We ran LDA on the Vac_Al^{×} defect (next to 10 Al and 1 Ni) in RuNiAl12 (Amm2) (42-atom cell, chemical potentials of the pure elements) (remark: doubtful: it includes the strain energy of another functional's geometry) and found that its formation energy is -0.2 eV.

When a film of tin (100) on ditungsten boride (101) (CuAl2 type) is calculated with r²SCAN+rVV10, the work of separation is 2.91 J/m², the work of adhesion (at most twice the metal's surface energy) is 1.19 J/m², the contact angle is 0 degrees and the spacing is 1.92 Å.

When Ti10GaSb6 (P-31m) is calculated with r²SCAN, the electrons per atom (filled shells, Sb 5s) is 1.5, the band centre from the Fermi level (filled shells, Sb 5s) is -10.60 eV, the electrons per atom (filled shells, Sb 5p) is 3.7 and the band centre from the Fermi level (filled shells, Sb 5p) is -4.03 eV.

We ran vdW-DF2 on LaZrCo2Ge2 (P-3m1) and found that its volume is 20 Å³ per atom.

We ran r²SCAN on MoCoGe (Pnma) and found that its formation energy is -0.1 eV per atom.

We ran PET-OMat-S (machine-learned potential) on Co5Pd2Ni5 (C2/m) (-2% biaxial strain parallel to (010)) and found that its volume is 11 Å³ per atom.

When Hf5S8 (R-3m) is calculated with r²SCAN, the electrons per atom (filled shells, Hf 5d) is 2.9, the electrons per atom (filled shells, S 3p) is 4.6 and the band centre from the Fermi level (filled shells, S 3p) is -4.71 eV.

We ran r²SCAN+U on β-Al2TiO5 (Cmcm) and found that its formation energy is -3.3 eV per atom. As measured, it has a formation enthalpy of -2625.5 kJ/mol, or -3.4014 eV/atom (298 K).

We ran r²SCAN on Li2TaO3 (C2/m) and found that its electronic permittivity is 4.92, its ionic permittivity is 16.1, its refractive index is 2.22, its birefringence is 0.710, its reflectance below the gap is 0.143 and its electronic polarisability is 7.75 Å³ per formula unit.

We ran r²SCAN on TiAl on InGaAs2(001) and found that its interface energy is 0.30 J/m².

We ran PBEsol on Mg4Pd5Sn4 (P-43m) (wavelength: 633, thickness: 10) and found that its redness a* is 25, its yellowness b* is 28, its chroma C* is 38, its share of sunlight that a flat surface absorbs is 27 %, its transmittance of daylight through a film 10 nm thick is 71 % and its width of the hyperbolic range of photon energy is 0.00 eV.

When PuIr3B2 (P6/mmm) is calculated with r²SCAN, the volume is 13 Å³ per atom.

We ran r²SCAN on Ti2Cr2CN3 (Cmm2) (uniaxial strain ε = +1.5% along [001]) and found that its density of states within about 0.4 eV of the Fermi level is 0.308 states/eV per atom, its largest spin moment on one atom is 2.589 μB, its energy relative to the unstrained cell is 3.141 meV/atom and its uniaxial stress, positive in tension is 7.169 GPa.

When electron carriers in Ag3SbS4 (I-42m) is calculated with r²SCAN + SOC (remark: The undoped crystal's own electrons and holes change the coefficient by 10 μV/K or more up to 10¹⁸ per cm³ at 600 K and up to 10¹⁹ at 900 K, and the second set's often at heavier doping and lower temperature too. Those values hang on the gap, and on giving electrons and holes the same relaxation time. r2SCAN usually makes a gap too narrow. HSE06 gives these bands a gap of 1.16 eV), the Seebeck coefficient at 300 K (doping 1e+18 per cm³) is -230 μV/K, the Seebeck coefficient at 300 K (doping 1e+19 per cm³) is -85 μV/K and the Seebeck coefficient at 300 K (doping 1e+20 per cm³) is -29 μV/K.

We ran r²SCAN+rVV10 and HSE06 on MnGaAlSe4 (I-4) and found that its elastic constant (C16) is 2.0 GPa.

We ran PBEsol on BaNbF7 (Pa-3) and found that its magnetic moment is 0.0 μB per atom.

We ran r²SCAN on TaCoRhIr (Pmmm) and found that its states at Fermi level with spin-orbit coupling is 0.46 per eV per atom and its cohesive energy with spin-orbit coupling is 6.46 eV/atom.

We ran r²SCAN+U on Sr3CrSbO7 (I4mm) (remark: has imaginary modes) and found that its most imaginary phonon frequency is -122 cm-1, its highest phonon frequency is 856 cm-1 and its highest longitudinal phonon frequency at gamma is 801 cm-1.

We ran r²SCAN, for the best-conducting or the mean polarisation on HgBiP (P3m1) (remark: above a zero of ε1 at 1.13 eV that is too damped to count) and found that its energy of the lowest plasmon for the best-conducting or the mean polarisation is 11.82 eV.

We ran r²SCAN on Nb2AuSn (I4/mmm) and found that its resistivity times mean free path along worst axis is 29.0 ×10⁻¹⁶ Ω m².

We ran PBEsol on titanium(IV) oxide (I4_1/a) (lattice parameters set to NbO2 values) and found that its hole mass (harmonic mean over directions) is 2.055 m_e and its highest zone-centre vibration of the computed cell is 757.2 cm⁻¹. In experiments on unstrained TiO2 (anatase, I41/amd), the hole mass is 0.8 m_e.

When Ga0.06Ge0.14As0.18Se0.62 glass is calculated with r²SCAN+rVV10 (remark: a learned potential made the glass; this method failed its lab check; its conductivities tend to be low), the Allen-Feldman thermal conductivity (100 K) is 0.139 W/(m K), the Allen-Feldman thermal conductivity (150 K) is 0.150 W/(m K), the Allen-Feldman thermal conductivity (200 K) is 0.154 W/(m K), the Allen-Feldman thermal conductivity (250 K) is 0.157 W/(m K), the Allen-Feldman thermal conductivity (400 K) is 0.159 W/(m K) and the Allen-Feldman thermal conductivity (500 K) is 0.160 W/(m K).

When Si0.28Se0.72 glass is calculated with r²SCAN with HSE06's shift (remark: a learned potential made the glass), the refractive index at 1550 nm is 2.157.

We ran r²SCAN on YAlH6 (R-3m) and found that its field gradient Vzz (Y) is -0.70 ×10²¹ V/m², its field gradient's asymmetry (Y) is 0.00, its field gradient Vzz (Al) is -1.80 ×10²¹ V/m², its field gradient's asymmetry (Al) is 0.00, its quadrupole coupling size (Al) is 6.40 MHz and its highest NQR line (Al) is 1.92 MHz.

When the (110) surface of TiVWMn (F-43m) (4.2 Å slab) is calculated with PBEsol, the surface energy is 2.8 J/m².

When CsPaOBr4 (C2/m) is calculated with HSE06, the calculated least direct gap is 3.84 eV, the calculated band gap with spin-orbit coupling is 3.40 eV and the calculated least direct gap with spin-orbit coupling is 3.62 eV.

When the Vac_Te defect in Pb3SnTe4 (P4/mmm) (1d position, fractional coordinates 0.5, 0.5, 0.5) is calculated with r²SCAN+rVV10 with HSE06 band edges (remark: further charges may be stable), the zero phonon line (electron capture at charge +2) is 0.33 eV, the relaxation energy (electron capture at charge +2) is 0.23 eV, the mean phonon energy (electron capture at charge +2) is 9 meV, the lower bound on the Huang Rhys factor (electron capture at charge +2) is 25.9 and the classical barrier to nonradiative capture (electron capture at charge +2) is 0.01 eV.

When AgCuHgGeS4 (I-4) is calculated with r²SCAN + SOC (remark: The undoped crystal's own electrons and holes change the coefficient by 10 μV/K or more up to 10¹⁸ per cm³ at 300 K, up to 10¹⁹ at 600 K and up to 10²⁰ at 900 K, and the second set's often at heavier doping and lower temperature too. Those values, of which some even have their sign reversed, hang on the gap, and on giving electrons and holes the same relaxation time. r2SCAN usually makes a gap too narrow. HSE06 gives these bands a gap of 1.03 eV), the undoped Seebeck coefficient with scattering by density of states (300 K) is -397 μV/K, the undoped Seebeck coefficient with scattering by density of states (600 K) is -181 μV/K and the undoped Seebeck coefficient with scattering by density of states (900 K) is -116 μV/K.

When Ba4CaMn2MoO12 (R3m) is calculated with r²SCAN+U and HSE06 (remark: signs depend on the cell's orientation), the piezoelectric stress coefficient (e15) is -0.09 C/m², the piezoelectric stress coefficient (e22) is 0.33 C/m², the piezoelectric stress coefficient (e31) is 0.56 C/m² and the piezoelectric stress coefficient (e33) is 1.24 C/m².

We ran r²SCAN+rVV10 on Ba2MnS3 (Pnma) (600 K) and found that its lattice thermal conductivity (a) is 1.1 W/(m K), its lattice thermal conductivity (b) is 1.6 W/(m K) and its lattice thermal conductivity (c) is 1.0 W/(m K).

When holes in lithium decahydrodecaborate (P6_422) is calculated with HSE06 + SOC (remark: The holes are so heavy that they may hop rather than move in bands, which the calculation assumes), the highest power factor over relaxation time (600 K) is 4.8 ×10¹⁰ W/(m K² s) and the highest power factor over relaxation time (900 K) is 5.5 ×10¹⁰ W/(m K² s).

We ran r²SCAN on Zr2Rh5Ga (P4/mmm) and found that its density is 10.44 g/cm³, its energy above competing phases is 33 meV/atom, its cohesive energy is 6.05 eV/atom and its states at Fermi level is 0.53 per eV per atom.